According to HSE06, the Mg-Sc-Fe compound MgSc2Fe (P4/mmm) has a volume of the conventional unit cell (4 atoms) of 76.96 Å³ and a volume per atom of 19.24 Å³.
At the B3LYP level, cesium thiocyanate (Pnma) (remark: it relaxed far from the starting structure) shows a volume of the conventional unit cell of 544.5 Å³ and a number of atoms in the cell of 16.
At the r2SCAN+rVV10 level, AgRb2PBr6 (Fm-3m) shows a cell volume V of 1204 Å³ and a number of atoms in the cell of 40.
According to HSE12s, the calcium indium oxide Ca3InO (Pm-3m) has a volume of the unit cell (Z = 1) of 115.9 Å³.
According to HSE06+D3, MgCs2GeTe2Se2 (C2) has a volume of the unit cell of 573.0 Å³ and a number of atoms in the cell of 16.
According to r2SCAN, Ga3InPAs3 (P3m1) has a unit-cell volume of 187.9 Å³ and a number of formula units Z of 1.
At the PBEsol level, the Ca-In-Au-Al compound CaInAuAl (Cmc21) shows a unit cell volume of 339.3 Å³ and a number of atoms in the cell of 16.
At the PBEsol level, MgAg2SnTe4 (C2) shows a unit cell volume of 522.2 Å³, a number of formula units Z of 2 and a volume per atom of 32.64 Å³.